Calculated properties

| compound | symmetry | system | functional | remark | result |
|---|---|---|---|---|---|
| Bi₃O₂Se₃ | I4/mmm | - | r2SCAN+rVV10 | - | calculated Eg^dir (with SOC) 0.13 eV |
| chalcopyrite ZnSiP2 | I-42d | P on Zn's site | DD-RSH-CAM | - | (0/−) acceptor level above the valence band 1.60 eV; (0/−) acceptor level below the conduction band 0.43 eV |
| HfCuAu | I4mm | - | r2SCAN | - | reflection dip wavelength λ_dip 650 nm; reflectance at the dip 47 % |
| WSrBa₂O₆ | Fm-3m | - | r2SCAN | - | slope of Eg versus pressure 16.1 meV/GPa; calculated band gap volume deformation potential -1.87 eV; calculated direct-gap volume deformation potential aV -1.92 eV; bulk modulus B 116 GPa |
| SnCu₂Au₂ | P4/mbm | - | r2SCAN | - | lattice parameter a 6.989 Å; unit-cell parameter c 3.361 Å |
| InGa₃P₃Sb | Amm2 | - | WC | doubtful: the gap is so narrow that the bands may be inverted | directional harmonic mean hole mass ⟨1/mh*⟩⁻¹ 0.107 m_0 |
| Al₂PtBr₄Cl₄ | C2/m | - | r2SCAN+rVV10 | - | E above hull 61 meV per atom; cohesive energy 3.47 eV/atom; theoretical density 3.73 g cm⁻³; energy of formation including the spin-orbit interaction -1.211 eV/atom |
| SrPdCuAl | R3m | (10-14) surface, ending in Pd over SrAl | r2SCAN | - | work function 3.32 eV |
| tetragonal AlInP₂(001) [zincblende (100)] with a cubic FeS₂(100) overlayer | - | - | r2SCAN+rVV10 | - | closest atomic contact across the interface 2.49 Å |
| LaCoSn | P4/nmm | - | PBEsol | - | ΔEf -0.49 eV/atom |
| HfZrO4 | Pc | La on Zr's site next to Y on Hf's site, an ordered alloy | r2SCAN | - | binding energy of the complex (La_Zr⁰ + Y_Hf⁰ -> (La_Zr-Y_Hf)⁰, energy cost of separating the pair) 0.27 eV; binding energy of the complex (La_Zr⁻ + Y_Hf⁻ -> (La_Zr-Y_Hf)²⁻, energy cost of separating the pair) -0.11 eV |
| NH₄CaCl₃ | Pmc2₁ | - | r2SCAN shifted to the HSE06 gap | - | refractive index at 589 nm for light polarized along a 1.65; refractive index along the b axis at 589 nm 1.65; index of refraction along c at a wavelength of 589 nm 1.64 |